Simulation summary

HSE06 hybrid DFT gives the Li_Mg-F_O associate in MgO (remark: shallow levels aren't counted) an only stable charge of 0 e.
HSE06 hybrid DFT gives Ta on W's site next to a vacancy of S in 2H-WS2 [P63/mmc] (remark: shallow levels aren't counted) an only stable charge of -1 e.
HSE06 hybrid DFT gives the H_i-H_i associate in anatase TiO2 [I41/amd, #141] (remark: shallow levels aren't counted) an only stable charge of 2 e.